{"compound": "hexagonal Y₂Cu₂GaGe", "space_group": "P6̄m2", "method": "r2SCAN meta-GGA", "net moment [μB per formula unit]": 0.00}
{"compound": "AlGeO3", "space_group": "P-31m", "method": "r²SCAN+rVV10", "total spin moment [μB per formula unit]": 0.00}
{"compound": "rhombohedral Zr₄Ni₄Cu₃In₃Sn", "space_group": "R3m", "method": "HSE06 hybrid DFT", "magnetic moment [μB/formula unit]": 0.00}
{"compound": "kotoite-type Mg₃(BO₃)₂", "method": "r2SCAN meta-GGA", "total spin moment [μB per formula unit]": 0.00}
{"compound": "orthorhombic Mn₃Fe₂Ge₃", "space_group": "Fmmm", "method": "DFT (PBEsol)", "remark": "another spin order may be lower", "magnetic moment per formula unit [μB]": 3.20}
{"compound": "MoReOs", "space_group": "Ama2", "method": "r2SCAN meta-GGA", "net moment [μB/formula unit]": 0.00}
{"compound": "Cs2PtHg", "space_group": "Cmcm", "method": "DFT (PBE)", "net moment [μB/formula unit]": 0.00}
{"compound": "monoclinic SnNb₂O₇", "space_group": "C2/c", "method": "r²SCAN+rVV10", "total spin moment [μB per formula unit]": 0.00}
{"compound": "monoclinic AlZr₃N₅", "space_group": "P2₁/c", "method": "r²SCAN+rVV10", "total magnetic moment [μB per formula unit]": 0.00}
{"compound": "rhombohedral RbZnP₃O₉", "space_group": "R32", "method": "r2SCAN meta-GGA", "magnetic moment per formula unit [μB]": 0.00}
{"compound": "trigonal NaRh₂NbO₆", "space_group": "P3̄1m", "method": "r2SCAN meta-GGA", "magnetic moment per formula unit [μB]": 0.00}
{"compound": "Fe2(P2O7)Cl2", "space_group": "C2", "method": "r2SCAN meta-GGA", "net magnetic moment per formula unit [μB]": 0.00}
{"compound": "tetragonal Fe₁₄BeZn", "space_group": "P4/mmm", "method": "r2SCAN meta-GGA", "magnetic moment [μB per formula unit]": 36.5}
{"compound": "trigonal CuNb₂S₄", "space_group": "P3m1", "method": "r²SCAN+rVV10", "magnetic moment [μB/formula unit]": 0.16}
{"compound": "Ni3RuSb3", "space_group": "P21", "method": "r²SCAN+rVV10", "total magnetic moment [μB per formula unit]": 0.00}
{"compound": "tetragonal Rb₂Sn₄TeBr₈", "space_group": "I4/m", "method": "HSEsol", "total spin moment per formula unit [μB]": 0.00}